Calculated properties

| formula | space group | system | method | remark | result |
|---|---|---|---|---|---|
| hexagonal IrRhMg₄Ge₂ | No. 187 | - | DFT (r2SCAN) | - | principal component of the electric field gradient at the rhodium site -2.33 ×10²¹ V/m²; η of the EFG at Rh 0.00 |
| Y3Ga5O12 | Ia-3d | - | DFT (r2SCAN) | - | 4d-projected electron count per Y site in the occupied bands 1.1; barycentre of the filled part of the Y 4d band referenced to the valence band edge E_v -2.27 eV; 4s-projected electron count per Ga site in the occupied bands 0.5; barycentre of the filled part of the Ga 4s band referenced to the valence band edge E_v -5.08 eV; 4p-projected electron count per Ga site in the occupied bands 0.8; barycentre of the filled part of the Ga 4p band referenced to the valence band edge E_v -2.95 eV |
| Ba2Ag2Br | R-3m | - | r2SCAN+rVV10 | - | ε″ (interband, 0.5 eV) 9.6; ε″ (interband, 0.75 eV) 16; ε″ (interband, 1 eV) 11; ε″ (interband, 1.25 eV) 12; ε″ (interband, 1.5 eV) 9.2; ε″ (interband, 2 eV) 9.3 |
| monoclinic ordered Li₄Ba₁.₅Ca₁.₅Si₂N₆ | No. 3 | - | an estimate of Ce³⁺'s light (r2SCAN+U ΔSCF and a learned potential's force constants, scaled to measurement) | - | predicted energy of the 5d–4f luminescence of Ce³⁺ 1.81 eV |
| rhombohedral HgZn₆Se₃Te₄ | No. 160 | - | DFT (PBEsol) | - | lowest q = 0 optical phonon frequency ν_opt (minus sign if imaginary) 17.03 1/cm |
| triclinic PtNi₇Si₈ | No. 2 | neutral vacancy on the Pt sublattice, platinum chemical potential at its upper limit | DFT (r2SCAN) | - | E_f (unrelaxed) 3.27 eV; ΔM_net 0.0 μ_B |
| non-crystalline MgO-SiO₂-TiO₂ (36 mol% SiO₂ and 9 mol% TiO₂, balance MgO) | - | - | hybrid DFT (HSE06) | a learned potential made the glass | calculated E_g including tail states 4.516 eV |
| YNiGe2 | Immm | - | DFT (r2SCAN) | - | ε″ (interband, 3 eV) 15; ε″ (interband, 5 eV) 11 |
| ZrTaGa | Fmmm | - | DFT (r2SCAN) | - | absorption cross section per unit volume of a small sphere in water from 400 to 700 nm 14 μm²/μm³; absorption cross section per unit volume of a small sphere in water from 700 to 1350 nm 4.6 μm²/μm³ |
| trigonal ordered CsSnP₀.₅Sb₀.₅ | No. 156 | - | MACE-MPA-0 (machine-learned potential) | - | lowest q = 0 optical phonon frequency ν_opt (minus sign if imaginary) 22.38 1/cm |
| Zn2PtBr8 | C2/m | - | r2SCAN+rVV10 | - | m_e* (DOS) 11 mₑ; effective DOS N_c (T = 300 K) 8.7e+20 per cm³; CB1–CB2 separation 0.10 eV; hole effective mass 1.7 mₑ; m_dh* 3.1 mₑ; valence-band effective DOS at 300 K 1.4e+20 per cm³ |
| LiCu2Si | Fm-3m | - | DFT (r2SCAN) | - | shear modulus G 63.1 GPa; Young's modulus 161 GPa |
| trigonal Mo₂PuKO₈ | No. 164 | - | DFT (r2SCAN) | - | magnetisation μ_0M 0.25 T |
| trigonal La₃GeTe₂ | No. 164 | - | DFT (PBEsol) | - | volume 31.8 A^3/atom |
| monoclinic TaSr₂N₃ | No. 15 | holes | HSE06+SOC | - | 300 K Seebeck coefficient when doped to 1e+18 carriers per cubic centimeter 664 μV/K; 300 K Seebeck coefficient when doped to 1e+19 carriers per cubic centimeter 466 μV/K; 300 K Seebeck coefficient when doped to 1e+20 carriers per cubic centimeter 275 μV/K; 300 K Seebeck coefficient when doped to 1e+21 carriers per cubic centimeter 104 μV/K |
| Cu3Au-type Ir₃Ta | - | - | DFT (r2SCAN) | - | unscreened plasma energy ħω_pl 5.4 eV; root mean square electron velocity on the Fermi surface 0.78 ×10⁶ m/s; Allen–Dynes logarithmically averaged phonon energy 19 meV; coupling-weighted RMS phonon energy 19 meV; λ⟨(ħω)²⟩ 77 meV²; phonon energy ħω where cumulative λ(ω) reaches λ/2 20 meV |
| Lu2SiO5 | P21/c | C on O's site, site 4e at 0.29 0.06 0.3 | r2SCAN with HSE06 band edges | - | ZPL position for hole capture by a center of charge +1 3.42 eV; reorganization energy for hole capture by the q = +1 defect 2.85 eV; mean phonon energy of the q → q + 1 hole-capture transition with q = +1 32 meV; lower bound on the electron–phonon coupling strength (Huang–Rhys S) for hole capture at defect charge +1 89.4; classical barrier for nonradiative hole capture in charge state +1 0.03 eV |
| orthorhombic AlAu₃Ca₄ | No. 25 | - | DFT (r2SCAN) | - | bulk modulus 47 GPa |
| RbAu2PSe4 | I222 | (010) surface, 4.0 Å film | HISS | - | surface EA 2.83 eV |
| monoclinic VYF₇ | No. 14 | - | r2SCAN+U | - | volume 13.6 A^3/atom |
| hexagonal Co₁₁Tb₃B₄(10-11) | No. 191 | outermost layer Co, subsurface TbCo₂B₂ | DFT (r2SCAN) | - | work function Φ 4.12 eV |
| RuPtPdNi5 | P4/mmm | - | PBEsol+SOC | - | electronic DOS in a window of about ±0.2 eV centered on the Fermi energy 1.596 states/eV per atom |
| triclinic C₁₆H₁₉N₂Sb | No. 2 | - | r2SCAN+rVV10 | - | closest N–H contact distance 1.01 Å; closest H–C contact distance 1.08 Å; closest N–C contact distance 1.38 Å; nearest-neighbour C–C distance 1.39 Å; closest N–Sb contact distance 2.04 Å |
| monoclinic In₃La₂Si₂ | No. 12 | - | DFT (r2SCAN) | - | mean Bader atomic volume of lanthanum 23.6 Å3; mean Bader atomic volume of indium 26.2 Å3; mean Bader atomic volume of silicon 24.1 Å3 |
| xenotime YPO4 | I41/amd | N on O's site, in the growth that favours it most | r2SCAN with HSE06 band edges | - | formation energy (charge 0, Fermi level at VBM) 2.21 eV; formation energy (charge -1, Fermi level at VBM) 5.07 eV |
| hexagonal Mo₃VN₄ | No. 187 | - | PBEsol+DMFT | - | maximum long-time d-shell magnetic moment in the paramagnetic phase 0.071 μ_B; instantaneous d-shell moment (maximum over sites) 1.671 μ_B; quasiparticle mass enhancement 1.132 |
| KNaBeGeBr6 | R3 | - | DFT (PBEsol) | - | volume 31.9 A^3/atom |
| monoclinic Mg₇La₄Ge₆ | No. 12 | - | DFT (r2SCAN) | - | bulk modulus 61 GPa |
| tetragonal MgSiAs₂(101) covered by tetragonal AlGaAs₂(100) [zincblende (110)] | - | - | r2SCAN+rVV10 | - | ideal work of separation 0.988 J/m2; minimum distance across the interface d_min 2.37 Å; interface dipole 0.0587 eV |
| Sr2Ca3As3 | P63/mcm | - | r2SCAN+rVV10 | - | slope of ln(magnetic moment) vs. ln(volume) -0.25; incompressibility K 37.0 GPa |
| cubic MgLiP₇ | No. 198 | - | r2SCAN+rVV10 | - | calculated band gap 1.70 eV |
| tetragonal CeLaAsO₂ | No. 107 | - | DFT (r2SCAN) | - | 5d-projected electron count per La site in the occupied bands 1.4; barycentre of the filled part of the La 5d band referenced to the valence band edge E_v -3.77 eV; 4f-projected electron count per La site in the occupied bands 0.2; barycentre of the filled part of the La 4f band referenced to the valence band edge E_v -2.99 eV; 5d-projected electron count per Ce site in the occupied bands 1.6; barycentre of the filled part of the Ce 5d band referenced to the valence band edge E_v -4.03 eV |